DFT results

- PtSc₂P (Amm2): DFT (r2SCAN) imaginary part of the interband dielectric function at 0.5 eV 12, imaginary part of the interband dielectric function at 0.75 eV 21, imaginary part of the interband dielectric function at 1 eV 13, imaginary part of the interband dielectric function at 1.25 eV 14, imaginary part of the interband dielectric function at 1.5 eV 16, imaginary part of the interband dielectric function at 2 eV 15
- Pd₄Ti₂HfSb₄ (I4̄2m): DFT (r2SCAN) energy above hull (E_hull) 5 meV/atom, cohesive energy Ec 4.53 eV/atom, mass density 8.27 g cm⁻³, SOC-corrected formation energy -0.680 eV/atom
- BeZnGe₂N₄ (I4̄): hybrid DFT (HSE06) clamped-ion dielectric permittivity ε(∞) 5.04, real part of the refractive index 2.25, birefringence Δn 0.028, below-gap reflectance 0.147, electronic polarizability αe 11.2 Å³ per formula unit
- Ga₄PdRh₂Y (R3̄m), (112̄0) facet, 6.3-Å-thick slab: DFT-PBEsol E_surf 1.45 J m-2
- PbCuTm (P6₃mc): hybrid DFT (HSE06) Seebeck coefficient along a at zero doping and T = 300 K -10 μV K⁻¹, Seebeck coefficient along a at zero doping and T = 600 K -19 μV K⁻¹, Seebeck coefficient along a at zero doping and T = 900 K -27 μV K⁻¹, Seebeck coefficient along c at zero doping and T = 300 K -9 μV K⁻¹, Seebeck coefficient along c at zero doping and T = 600 K -17 μV K⁻¹, Seebeck coefficient along c at zero doping and T = 900 K -23 μV K⁻¹
- InNiFe₂N (P4/mmm): DFT (r2SCAN) theoretical electronic band gap 0.00 eV
- TaCrLaCaO₆ (Pc): r2SCAN+U bulk modulus B0 129 GPa
- PtRuMoNb (Pmmm): DFT (r2SCAN) density of states N(E) averaged over approximately EF ± 0.2 eV 0.707 states/eV per atom, mean Fermi velocity ⟨vF⟩ 5.997 10⁵ m/s, Drude plasma energy ħω_p averaged over directions 7.242 eV, (ρλ)_avg over directions 6.520 10⁻¹⁶ Ω m²